Calculated properties

Within r²SCAN, Mo3Al2GeSi3 (C2) is found to have a bulk modulus B of 194 GPa.